Calculated properties

* IrLa₄Se₂Te [P2/m, #10]: r2SCAN+rVV10 ωp 2.31 eV, Fermi-surface rms average of vF 3.19 ×10⁵ m/s, product of electrical resistivity ρ and carrier mean free path λ 31.7 ×10⁻¹⁶ Ω m², min. plasma freq. 1.72 eV, ωp,max 2.85 eV, ρλ product along the best axis 21.9 ×10⁻¹⁶ Ω m²